r2SCAN meta-GGA predicts that Ni6IrPd [P4/mmm] has a volume-specific absorption cross-section σ_abs/V of a small sphere in H₂O (400–700 nm) of 12 μm²/μm³ and a volume-specific absorption cross-section σ_abs/V of a small sphere in H₂O (700–1350 nm) of 3.2 μm²/μm³. r2SCAN meta-GGA predicts that Mg2CuAl [P4mm] has a volume-specific absorption cross-section σ_abs/V of a small sphere in H₂O (400–700 nm) of 7.7 μm²/μm³ and a volume-specific absorption cross-section σ_abs/V of a small sphere in H₂O (700–1350 nm) of 2.0 μm²/μm³. r2SCAN meta-GGA gives Sr3Al2Ge4 [C2/m] a volume-specific absorption cross-section σ_abs/V of a small sphere in H₂O (400–700 nm) of 16 μm²/μm³ and a volume-specific absorption cross-section σ_abs/V of a small sphere in H₂O (700–1350 nm) of 9.7 μm²/μm³. r2SCAN meta-GGA predicts that Y4As3Se [I4/mmm] has a volume-specific absorption cross-section σ_abs/V of a small sphere in H₂O (400–700 nm) of 9.7 μm²/μm³ and a volume-specific absorption cross-section σ_abs/V of a small sphere in H₂O (700–1350 nm) of 13 μm²/μm³. r2SCAN meta-GGA predicts that Y2RhPt3Ga4 [P-4m2] has a volume-specific absorption cross-section σ_abs/V of a small sphere in H₂O (400–700 nm) of 22 μm²/μm³ and a volume-specific absorption cross-section σ_abs/V of a small sphere in H₂O (700–1350 nm) of 5.6 μm²/μm³. r2SCAN meta-GGA gives Cu2IrGa [F-43m] a volume-specific absorption cross-section σ_abs/V of a small sphere in H₂O (400–700 nm) of 22 μm²/μm³ and a volume-specific absorption cross-section σ_abs/V of a small sphere in H₂O (700–1350 nm) of 5.1 μm²/μm³. r2SCAN meta-GGA predicts that ZrNiIrIn [F-43m] has a volume-specific absorption cross-section σ_abs/V of a small sphere in H₂O (400–700 nm) of 10 μm²/μm³ and a volume-specific absorption cross-section σ_abs/V of a small sphere in H₂O (700–1350 nm) of 6.5 μm²/μm³. r2SCAN meta-GGA gives Ba8PdAu2N [Cmmm] a volume-specific absorption cross-section σ_abs/V of a small sphere in H₂O (400–700 nm) of 39 μm²/μm³ and a volume-specific absorption cross-section σ_abs/V of a small sphere in H₂O (700–1350 nm) of 10 μm²/μm³. r2SCAN+U predicts that Ruddlesden-Popper Sr4Fe3O10 has a volume-specific absorption cross-section σ_abs/V of a small sphere in H₂O (400–700 nm) of 14 μm²/μm³ and a volume-specific absorption cross-section σ_abs/V of a small sphere in H₂O (700–1350 nm) of 15 μm²/μm³. r2SCAN meta-GGA predicts that TaCo3 [R-3m] has a volume-specific absorption cross-section σ_abs/V of a small sphere in H₂O (400–700 nm) of 6.7 μm²/μm³ and a volume-specific absorption cross-section σ_abs/V of a small sphere in H₂O (700–1350 nm) of 2.7 μm²/μm³. r2SCAN meta-GGA predicts that Ta3Pd2Pt2 [Cmmm] has a volume-specific absorption cross-section σ_abs/V of a small sphere in H₂O (400–700 nm) of 14 μm²/μm³ and a volume-specific absorption cross-section σ_abs/V of a small sphere in H₂O (700–1350 nm) of 4.1 μm²/μm³. r2SCAN meta-GGA predicts that Ba2InGa4Ge3 [P-4m2] has a volume-specific absorption cross-section σ_abs/V of a small sphere in H₂O (400–700 nm) of 11 μm²/μm³ and a volume-specific absorption cross-section σ_abs/V of a small sphere in H₂O (700–1350 nm) of 4.2 μm²/μm³. r2SCAN+rVV10 predicts that Ba2La4Bi3N2 [I4/mmm] has a volume-specific absorption cross-section σ_abs/V of a small sphere in H₂O (400–700 nm) of 9.0 μm²/μm³ and a volume-specific absorption cross-section σ_abs/V of a small sphere in H₂O (700–1350 nm) of 3.2 μm²/μm³. r2SCAN meta-GGA gives Hf3GeP2 [Immm] a volume-specific absorption cross-section σ_abs/V of a small sphere in H₂O (400–700 nm) of 14 μm²/μm³ and a volume-specific absorption cross-section σ_abs/V of a small sphere in H₂O (700–1350 nm) of 9.4 μm²/μm³. r2SCAN meta-GGA predicts that TbRhSn [P-62m] has a volume-specific absorption cross-section σ_abs/V of a small sphere in H₂O (400–700 nm) of 12 μm²/μm³ and a volume-specific absorption cross-section σ_abs/V of a small sphere in H₂O (700–1350 nm) of 5.9 μm²/μm³. r2SCAN meta-GGA gives Au3Zn2Al [Cmmm] a volume-specific absorption cross-section σ_abs/V of a small sphere in H₂O (400–700 nm) of 10 μm²/μm³ and a volume-specific absorption cross-section σ_abs/V of a small sphere in H₂O (700–1350 nm) of 3.1 μm²/μm³.